First-principles data

Crystal	Space group	System	Functional	Result
LiErGe	P-62m	(10-10) surface, ending in Ge over Er and, on the other side, ending in Li over LiErGe	r²SCAN	mean surface energy 1.43 J/m²; mean tensile surface stress averaged over directions 0.2 N/m
epsilon1-tricopper germanide	-	(010) slab, 2 Cu termination above CuGe and, on the other side, CuGe termination above 2 Cu	r²SCAN	mean surface energy 1.29 J/m²; mean tensile surface stress averaged over directions 0.9 N/m
enargite Cu$_3$AsS$_4$	-	(100) slab, CuAsS$_2$ termination above Cu$_2$S$_2$ and, on the other side, Cu$_2$S$_2$ termination above CuAsS$_2$	r²SCAN	mean surface energy 0.33 J/m²; mean tensile surface stress averaged over directions 0.6 N/m
TbAg2In	Fm-3m	(100) surface, ending in 2 Ag over TbIn and, on the other side, ending in TbIn over 2 Ag	r²SCAN	mean surface energy 1.24 J/m²; mean tensile surface stress averaged over directions 1.9 N/m
strontium silver iridium oxide Sr$_2$AgIrO$_6$	#2	(001) slab, O termination above O and AgIrO and, on the other side, Sr$_2$O$_2$ termination above O and AgIrO$_2$	r²SCAN	mean surface energy 0.98 J/m²; empty surface states below conduction bottom 0.15 eV; mean tensile surface stress averaged over directions 0.6 N/m
ScIn(PO4)2	I-4m2	(310) surface, ending in O (out of InPO2) over O, O, ScP and O and, on the other side, ending in O over O, InPO (out of InPO2) and O	r²SCAN	mean surface energy 0.86 J/m²; filled surface states above valence top 0.36 eV; empty surface states below conduction bottom 0.48 eV; mean tensile surface stress averaged over directions 2.2 N/m
ordered NiGe$_{0.5}$Si$_{0.5}$	#31	(001) slab, Si termination above Ni and, on the other side, Ge termination above Ni	r²SCAN	mean surface energy 1.67 J/m²; mean tensile surface stress averaged over directions 0.7 N/m
intermetallic HoMgIn	#189	(10-10) slab, Mg termination above In and, on the other side, HoMgIn termination above Mg	r²SCAN	mean surface energy 1.25 J/m²; mean tensile surface stress averaged over directions 0.6 N/m
intermetallic LaMgGa	#189	(0001) slab, Mg$_3$Ga$_2$ termination above La$_3$Ga and, on the other side, La$_3$Ga termination above Mg$_3$Ga$_2$	r²SCAN	mean surface energy 1.16 J/m²; mean tensile surface stress averaged over directions 0.5 N/m
Ni3Ge2	Pmma	(100) surface, ending in NiGe2 over 2 Ni and, on the other side, ending in 2 Ni over NiGe2	r²SCAN	mean surface energy 1.83 J/m²; mean tensile surface stress averaged over directions 1.4 N/m
magnesium zinc oxide MgZn$_2$O$_3$	#9	(13-3) slab, MgZn$_2$O$_3$ termination above MgZn$_2$O$_3$	r²SCAN	mean surface energy 1.28 J/m²; mean tensile surface stress averaged over directions -0.8 N/m
intermetallic Zr$_2$Pd$_3$Cu	#99	(100) slab, ZrPdCu termination above ZrPd$_2$ and, on the other side, ZrPd$_2$ termination above ZrPdCu	r²SCAN	mean surface energy 2.15 J/m²; mean tensile surface stress averaged over directions 1.1 N/m
intermetallic Dy$_2$Pd$_2$In	#127	(110) slab, a half layer of Dy termination above 2 In and, on the other side, a half layer of Dy termination above Pd	r²SCAN	mean surface energy 1.36 J/m²; mean tensile surface stress averaged over directions 1.1 N/m
Zr2RuAl3	P63/mmc	(10-11) surface, ending in Ru over 2 Al and, on the other side, ending in 2 Al over Zr	r²SCAN	mean surface energy 2.06 J/m²; mean tensile surface stress averaged over directions 2.5 N/m